First-principles data

* Ba₃Pt₈In [R3m, No. 160]: DFT (r2SCAN) energy above hull 34 meV/atom, cohesive energy 5.24 eV/atom, states at Fermi level 0.28 per eV per atom, unenhanced Sommerfeld coefficient 7.8 mJ/(mol K²), density 14.11 g/cm³, formation energy with spin-orbit coupling -0.699 eV/atom
* K₂AgCuBr₅ [Cmc2₁, No. 36]: r²SCAN+U+rVV10 energy above hull 33 meV/atom, states at Fermi level 0.60 per eV per atom, unenhanced Sommerfeld coefficient 12.78 mJ/(mol K²), density 4.22 g/cm³
* NiLi₆ [R-3m, No. 166]: PBEsol+DMFT electronic heat capacity coefficient γ 7.532 mJ/(mol K²)
* Mg₄Ag₂In₃ [P-1, No. 2]: DFT (r2SCAN) energy above hull 53 meV/atom, cohesive energy 2.30 eV/atom, states at Fermi level 0.34 per eV per atom, unenhanced Sommerfeld coefficient 7.29 mJ/(mol K²), density 5.82 g/cm³
* MnCo₅ [P4/mmm, No. 123]: PBEsol+DMFT electronic heat capacity coefficient γ 58.548 mJ/(mol K²)
* NbRh₂Al₃ [P4/mmm, No. 123]: PBEsol+DMFT electronic heat capacity coefficient γ 6.438 mJ/(mol K²)
* Rb₂NaMoF₆ [Fm-3m, No. 225]: r²SCAN+U isochoric heat capacity (50 K) 75 J/(mol K), isochoric heat capacity (100 K) 142 J/(mol K), isochoric heat capacity (200 K) 200 J/(mol K), isochoric heat capacity (298 K) 223 J/(mol K), isochoric heat capacity (600 K) 242 J/(mol K), isochoric heat capacity (1000 K) 247 J/(mol K)
* Rh₂InSn [I4/mmm, No. 139]: DFT (r2SCAN) energy above hull 81 meV/atom, cohesive energy 4.56 eV/atom, states at Fermi level 0.43 per eV per atom, unenhanced Sommerfeld coefficient 4.08 mJ/(mol K²), density 10.94 g/cm³, formation energy with spin-orbit coupling -0.417 eV/atom
* AgNi₂TeO₆ [P1, No. 1]: r²SCAN+U isochoric heat capacity (50 K) 28 J/(mol K), isochoric heat capacity (100 K) 79 J/(mol K), isochoric heat capacity (200 K) 155 J/(mol K), isochoric heat capacity (298 K) 194 J/(mol K), isochoric heat capacity (600 K) 233 J/(mol K), isochoric heat capacity (1000 K) 243 J/(mol K)
* Ca₂Ag₃In₂ [C2/m, No. 12]: DFT (r2SCAN) energy above hull 57 meV/atom, cohesive energy 2.85 eV/atom, states at Fermi level 0.51 per eV per atom, unenhanced Sommerfeld coefficient 8.40 mJ/(mol K²), density 6.24 g/cm³
* BaZnOSe [Cmcm, No. 63]: DFT (r2SCAN) isochoric heat capacity (50 K) 33.6 J/(mol K), isochoric heat capacity (100 K) 64.4 J/(mol K), isochoric heat capacity (200 K) 85.2 J/(mol K), isochoric heat capacity (298 K) 92.0 J/(mol K), isochoric heat capacity (600 K) 97.6 J/(mol K), isochoric heat capacity (1000 K) 98.8 J/(mol K)
* ScTa₄Mn₅ [P4/mmm, No. 123]: DFT (r2SCAN) energy above hull 75 meV/atom, cohesive energy 5.25 eV/atom, states at Fermi level 0.55 per eV per atom, unenhanced Sommerfeld coefficient 13.0 mJ/(mol K²), density 11.32 g/cm³, formation energy with spin-orbit coupling -0.061 eV/atom
* CaIn2P2 [R-3m]: r²SCAN+rVV10 isochoric heat capacity (50 K) 35.0 J/(mol K), isochoric heat capacity (100 K) 73.5 J/(mol K), isochoric heat capacity (200 K) 106.0 J/(mol K), isochoric heat capacity (298 K) 115.5 J/(mol K), isochoric heat capacity (600 K) 122.5 J/(mol K), isochoric heat capacity (1000 K) 124.0 J/(mol K)
* CoSn₂ [C2/m, No. 12]: DFT (r2SCAN) energy above hull 152 meV/atom, cohesive energy 3.60 eV/atom, states at Fermi level 0.60 per eV per atom, unenhanced Sommerfeld coefficient 4.23 mJ/(mol K²), density 8.04 g/cm³, formation energy with spin-orbit coupling 0.154 eV/atom
* RhPb₂ [I4/mcm, No. 140]: DFT (r2SCAN) energy above hull 13 meV/atom, cohesive energy 3.80 eV/atom, states at Fermi level 0.49 per eV per atom, unenhanced Sommerfeld coefficient 3.48 mJ/(mol K²), density 12.92 g/cm³, formation energy with spin-orbit coupling -0.079 eV/atom
* Fe₃Al₂ [Fdd2, No. 43]: PBEsol+DMFT electronic heat capacity coefficient γ 61.65 mJ/(mol K²)
* Co₅Ge₃ [Cmmm, No. 65]: PBEsol+DMFT electronic heat capacity coefficient γ 26.944 mJ/(mol K²)
* Bi₉I₂ [P2₁/m, No. 11]: r²SCAN+rVV10 energy above hull 12 meV/atom, cohesive energy 2.46 eV/atom, states at Fermi level 0.26 per eV per atom, unenhanced Sommerfeld coefficient 6.7 mJ/(mol K²), density 8.69 g/cm³, formation energy with spin-orbit coupling -0.112 eV/atom
* CuHf₄N₃ [R-3m, No. 166]: DFT (r2SCAN) energy above hull 85 meV/atom, cohesive energy 6.88 eV/atom, states at Fermi level 0.25 per eV per atom, unenhanced Sommerfeld coefficient 4.80 mJ/(mol K²), density 12.91 g/cm³, formation energy with spin-orbit coupling -1.417 eV/atom
* TiBr₂Cl [Amm2, No. 38], -1% equibiaxial strain in (100): PBEsol+DMFT electronic heat capacity coefficient γ 16.100 mJ/(mol K²)
* CrFeCo₆ [P-6m2, No. 187]: DFT (r2SCAN) energy above hull 173 meV/atom, cohesive energy 4.45 eV/atom, states at Fermi level 0.78 per eV per atom, unenhanced Sommerfeld coefficient 14.72 mJ/(mol K²), density 8.68 g/cm³
* wurtzite-derived Mg₂PN₃: PET-OMAD-S (machine-learned potential) mean linear thermal expansion coefficient at 300 K 4.106 10⁻⁶/K, mean Grüneisen parameter at 300 K 0.747, heat capacity at constant pressure at 300 K 97.20 J/(mol K), entropy at 298.15 K 77.34 J/(mol K)
* Ba₂CeYO₆ [P2₁/c, No. 14]: DFT (r2SCAN) energy above hull 83 meV/atom, cohesive energy 6.12 eV/atom, states at Fermi level 0.52 per eV per atom, unenhanced Sommerfeld coefficient 12.3 mJ/(mol K²), density 5.92 g/cm³
* Pd₅Ru [Cmmm, No. 65]: PBEsol+DMFT electronic heat capacity coefficient γ 34.368 mJ/(mol K²)
* SrCa₄P₈ [C2/m, No. 12]: DFT (r2SCAN) isochoric heat capacity (50 K) 57 J/(mol K), isochoric heat capacity (100 K) 157 J/(mol K), isochoric heat capacity (200 K) 255 J/(mol K), isochoric heat capacity (298 K) 289 J/(mol K), isochoric heat capacity (600 K) 315 J/(mol K), isochoric heat capacity (1000 K) 321 J/(mol K)
* Ba₄Nb₂₅O₄₀ [P2/m, No. 10]: DFT (r2SCAN) energy above hull 24 meV/atom, cohesive energy 6.78 eV/atom, states at Fermi level 0.17 per eV per atom, unenhanced Sommerfeld coefficient 28.3 mJ/(mol K²), density 6.48 g/cm³
* BaAu2Zn6 [P4/mmm]: DFT (r2SCAN) energy above hull 103 meV/atom, cohesive energy 2.24 eV/atom, states at Fermi level 0.32 per eV per atom, unenhanced Sommerfeld coefficient 6.84 mJ/(mol K²), density 9.02 g/cm³, formation energy with spin-orbit coupling -0.277 eV/atom
* Sc₄NiB₁₄ [P4/mnc, No. 128]: DFT (r2SCAN) energy above hull 0.0 meV/atom, cohesive energy 6.29 eV/atom, states at Fermi level 0.13 per eV per atom, unenhanced Sommerfeld coefficient 5.9 mJ/(mol K²), density 3.66 g/cm³
* Ru₂O₃ [Immm, No. 71]: PBEsol+DMFT electronic heat capacity coefficient γ 19.505 mJ/(mol K²)
* TaMo₃ [P4/mmm, No. 123]: PET-OMAD-S (machine-learned potential) lowest optical phonon at the zone centre (negative if imaginary) 123.9 cm⁻¹, mean linear thermal expansion coefficient at 300 K 5.409 10⁻⁶/K, thermal expansion coefficient across the c axis at 300 K 5.330 10⁻⁶/K, thermal expansion coefficient along the c axis at 300 K 5.567 10⁻⁶/K, mean Grüneisen parameter at 300 K 1.581, heat capacity at constant pressure at 300 K 94.16 J/(mol K)
* La₃Cu₄Ga₂ [C2/m, No. 12]: DFT (r2SCAN) energy above hull 36 meV/atom, cohesive energy 4.04 eV/atom, states at Fermi level 0.73 per eV per atom, unenhanced Sommerfeld coefficient 15.57 mJ/(mol K²), density 7.08 g/cm³
* MgTiRhGa [F-43m, No. 216]: PET-OMAD-S (machine-learned potential) lowest optical phonon at the zone centre (negative if imaginary) 158.6 cm⁻¹, mean linear thermal expansion coefficient at 300 K 12.26 10⁻⁶/K, mean Grüneisen parameter at 300 K 1.909, heat capacity at constant pressure at 300 K 93.36 J/(mol K), entropy at 298.15 K 120.16 J/(mol K)